Calculated properties

At the PET-OMAD-S+D3(BJ) (machine-learned potential) level, CsRbLi₂TiSe₄ (space group P2) shows a lowest optical phonon frequency at Γ (imaginary shown as negative) of 38.28 1/cm.
At the r2SCAN+rVV10 level, a CuIn₅Te₈(001) slab (space group C2) shows a surface energy per unit area of 0.47 J/m^2.
According to r2SCAN+rVV10, Fm3̄m Rh₂P(110) with a P4₂/mnm MoO₂(101) overlayer has an interface separation energy of 2.06 J/m^2 and a shortest interatomic distance across the interface of 2.04 Å.
According to r2SCAN+rVV10, Cs₃Sr₂PbBr₉ (space group P3̄m1) has an electron effective mass of 0.68 m₀.
At the M08-HX level, substitutional Pb on the Sn site in Sr₂CaSnTe₄ (space group P2/m) (substituted fraction x = 1/4) shows a calculated largest E_g near the Fermi energy of 4.222 eV and a calculated HOMO-LUMO gap of 4.222 eV.
At the PET-MAD-S 1.6+D3(BJ) (machine-learned potential) level, ordered Cd₀.₆₂₅Hg₀.₃₇₅S (space group P3m1) ((0001)-plane biaxial strain: -3%, cell clamped out of plane) shows a lowest optical phonon frequency at Γ (imaginary shown as negative) of 10.94 1/cm.
According to r²SCAN, NiCoAlO₄ (space group I4̄2d) has a V/N of 9.2 Å3/atom.
According to r²SCAN, Cu6TaNbS8 (space group P-4m2) has a m_e* (∥ ab) of 1.4 m₀ and an electron effective mass along the c axis of 1.2 m₀.
At the r²SCAN level, TiTa₂W₂Mo₄ (space group C2/m) shows a Drude plasma frequency of 6.04 eV, a r.m.s. Fermi speed of 6.74 ×10⁵ m/s, a product of electrical resistivity ρ and carrier mean free path λ of 9.46 ×10⁻¹⁶ Ω m², a lowest plasma frequency ω_p of 5.16 eV, a max. plasma freq. of 6.59 eV and a best-axis ρλ of 8.10 ×10⁻¹⁶ Ω m².
According to MACE-MPA-0 (machine-learned potential), Co₃RuNi₄Si₄ (space group Pm) has a V/N of 11.2 Å3/atom.
According to HSE06 with spin–orbit coupling, conduction electrons in Ge(SeO₃)₂ (space group P2₁/c) has an absolute Seebeck coefficient S(T = 300 K) at doping level N = 1e+18 cm⁻³ of -493 uV/K, an absolute Seebeck coefficient S(T = 300 K) at doping level N = 1e+19 cm⁻³ of -297 uV/K, an absolute Seebeck coefficient S(T = 300 K) at doping level N = 1e+20 cm⁻³ of -123 uV/K and an absolute Seebeck coefficient S(T = 300 K) at doping level N = 1e+21 cm⁻³ of -34 uV/K.
According to r2SCAN+rVV10, C6H4N2S4 (space group P21/c) has a ΔE_f of 0.21 eV per atom.
At the r2SCAN+rVV10 and r2SCAN level, HgZn₂Se₃ (space group Cc) shows a main Raman peak position of 50 1/cm, a percent of the area under the Raman spectrum due to the strongest band of 33, a scattering efficiency of the strongest Raman line of 860 ×10⁻⁹ per cm per sr, a sum of the scattering efficiencies of all Raman lines of 2600 ×10⁻⁹ per cm per sr and an average electronic dielectric constant of 7.80.
According to r²SCAN, NaPdNp₂Se₄ (space group Cmcm) has an average QTAIM atomic volume of Na of 10.7 Å^3, an average QTAIM atomic volume of Pd of 21.0 Å^3, an average QTAIM atomic volume of Np of 21.2 Å^3 and an average QTAIM atomic volume of Se of 32.8 Å^3.
At the r²SCAN level, V₄WRu (space group P4/mmm) shows a V/N of 13.6 Å3/atom.
According to r²SCAN, Sc₄TiO₈ (space group C2/m) (-0.75% (010) biaxial strain) has an a-axis length of 11.88 Å, a b-axis length of 3.120 Å, a c-axis length of 10.05 Å, a density of 3.777 g/cm3, an average nearest-neighbor distance of 1.990 Å and a minimum first-shell distance around O of 1.965 Å.
At the r²SCAN level, La₄Al₃O₁₀ (space group I4/mmm) shows a shear modulus of 113 GPa, an elastic modulus of 284 GPa, a Poisson's coefficient ν of 0.26, a density of 6.68 g/cm3, a bulk modulus B of 195 GPa and a universal anisotropy of 0.16.
At the MACE-MPA-0 (machine-learned potential) level, Nb3W5 (space group P4/mmm) shows a ΔE_f of -0.05 eV per atom.
According to r2SCAN with spin–orbit coupling, Ba₃Mg₂Cu₂Sb₄ (space group P3̄m1) (remark: The undoped crystal's own electrons and holes change the coefficient by 10 μV/K or more up to 10¹⁹ per cm³ at 600 K and up to 10¹⁹ at 900 K, and the second set's often at heavier doping and lower temperature too. Those values hang on the gap, and on giving electrons and holes the same relaxation time. r2SCAN usually makes a gap too narrow. HSE06 gives these bands a gap of 0.56 eV) has an a-axis Seebeck coefficient α_a (undoped, T = 300 K) of 304 uV/K, an a-axis Seebeck coefficient α_a (undoped, T = 600 K) of 113 uV/K, an a-axis Seebeck coefficient α_a (undoped, T = 900 K) of 60 uV/K, a thermoelectric power of the undoped crystal parallel to the c axis at room temperature of -248 uV/K, a thermoelectric power of the undoped crystal parallel to the c axis at 600 K of -206 uV/K and a thermoelectric power of the undoped crystal parallel to the c axis at 900 K of -198 uV/K.
According to r²SCAN, SrRh₂Sn (space group P6₃/mmc) has an optical reflectivity R at 450 nm of 50 %, an optical reflectivity R at 550 nm of 45 %, an optical reflectivity R at 633 nm of 51 % and an optical reflectivity R at 650 nm of 52 %.
At the r²SCAN level, Ca₂NiIn₈ (space group P4/mmm) shows a ΔE_f of -0.36 eV per atom.
At the TM level, Ta₅NbAs₃P₃ (space group P3m1) shows a D(E) averaged from about 0.4 eV below to about 0.4 eV above E_F of 0.209 states/eV per atom.
According to r2SCAN with HSE06 band edges, substitutional Cr on the Y site in Y₄Si₂O₇S₃ (space group I4₁/amd) (Wyckoff position 16g (0.17, 0.42, 0.88)) has a no. of unpaired electrons for defect charge +1 of 2, a no. of unpaired electrons for defect charge 0 of 3, a no. of unpaired electrons for defect charge -1 of 4 and a no. of unpaired electrons for defect charge -2 of 5.
According to r2SCAN+rVV10, SrYTe2 (space group R-3m) has a Sr 4d PDOS at E_F (states/eV/Sr atom) of 0.36, an Y 4d PDOS at E_F (states/eV/Y atom) of 1.13, a Te 5s PDOS at E_F (states/eV/Te atom) of 0.004 and a Te 5p PDOS at E_F (states/eV/Te atom) of 0.065.